First-principles data

Calculations on beta-brass (CuZn) [Pm-3m] with r2SCAN yield a r2SCAN square-wire resistivity ρ (w = 8 nm, T = 300 K) of 11.3 μΩ cm. Calculations on As1 Cu1 Si1 Zr1 [P4/nmm] with r2SCAN yield a r2SCAN square-wire resistivity ρ (w = 8 nm, T = 300 K) of 47.7 μΩ cm. With r2SCAN, we obtain for Bi2 Pt1 Zr6 [P-62m] a r2SCAN square-wire resistivity ρ (w = 8 nm, T = 300 K) of 26.6 μΩ cm. With r2SCAN, we obtain for CaRhGeH [P4/nmm] a r2SCAN square-wire resistivity ρ (w = 8 nm, T = 300 K) of 36.6 μΩ cm. With r2SCAN, we obtain for Be1 Mg1 Pd2 [P4/mmm] a r2SCAN square-wire resistivity ρ (w = 8 nm, T = 300 K) of 13.7 μΩ cm. Calculations on Ge1 Te1 Th2 [R-3m] with r2SCAN yield a r2SCAN square-wire resistivity ρ (w = 8 nm, T = 300 K) of 46.1 μΩ cm. Calculations on Ga2 Th1 [P6/mmm] with r2SCAN yield a r2SCAN square-wire resistivity ρ (w = 8 nm, T = 300 K) of 54.2 μΩ cm. With r2SCAN, we obtain for Hf2 In1 S1 [P-6m2] a r2SCAN square-wire resistivity ρ (w = 8 nm, T = 300 K) of 49.0 μΩ cm. With r2SCAN, we obtain for Sc2RuPd [Fm-3m] a r2SCAN square-wire resistivity ρ (w = 8 nm, T = 300 K) of 22.5 μΩ cm. With r2SCAN, we obtain for AuCu3-type LaPd3 a r2SCAN square-wire resistivity ρ (w = 8 nm, T = 300 K) of 17.8 μΩ cm. Calculations on Be1 C1 Ti1 [P-6m2] with r2SCAN yield a r2SCAN square-wire resistivity ρ (w = 8 nm, T = 300 K) of 65.5 μΩ cm. With r2SCAN, we obtain for Pd2 Si2 Th1 [I4/mmm] a r2SCAN square-wire resistivity ρ (w = 8 nm, T = 300 K) of 21.2 μΩ cm. With r2SCAN, we obtain for delta′-NbN [P63/mmc] a r2SCAN square-wire resistivity ρ (w = 8 nm, T = 300 K) of 30.9 μΩ cm. Calculations on Cu1 H3 Li1 [Pm-3m] with r2SCAN yield a r2SCAN square-wire resistivity ρ (w = 8 nm, T = 300 K) of 18.4 μΩ cm. Calculations on Y2ON [R-3m] with r2SCAN yield a r2SCAN square-wire resistivity ρ (w = 8 nm, T = 300 K) of 29.5 μΩ cm. Calculations on Ir3 P2 Sc3 Si1 [P-62m] with r2SCAN yield a r2SCAN square-wire resistivity ρ (w = 8 nm, T = 300 K) of 18.7 μΩ cm. Calculations on LaNiSi [I41md] with r2SCAN yield a r2SCAN square-wire resistivity ρ (w = 8 nm, T = 300 K) of 118.5 μΩ cm. With r2SCAN, we obtain for LaCu2Si2 [I4/mmm] a r2SCAN square-wire resistivity ρ (w = 8 nm, T = 300 K) of 27.8 μΩ cm. Calculations on Pt2Be2Si [P3m1] with r2SCAN yield a r2SCAN square-wire resistivity ρ (w = 8 nm, T = 300 K) of 25.3 μΩ cm. Calculations on Ac1 Pd1 Si3 [I4mm] with r2SCAN yield a r2SCAN square-wire resistivity ρ (w = 8 nm, T = 300 K) of 24.6 μΩ cm. Calculations on La3SnO [Pm-3m] with r2SCAN yield a r2SCAN square-wire resistivity ρ (w = 8 nm, T = 300 K) of 52.1 μΩ cm. Calculations on Cu1 K2 Sr1 [P-3m1] with r2SCAN yield a r2SCAN square-wire resistivity ρ (w = 8 nm, T = 300 K) of 25.2 μΩ cm. With r2SCAN, we obtain for Cd2 La1 Mg1 [Fm-3m] a r2SCAN square-wire resistivity ρ (w = 8 nm, T = 300 K) of 32.9 μΩ cm. With r2SCAN, we obtain for C2 In1 S1 Ti4 [P-6m2] a r2SCAN square-wire resistivity ρ (w = 8 nm, T = 300 K) of 28.5 μΩ cm.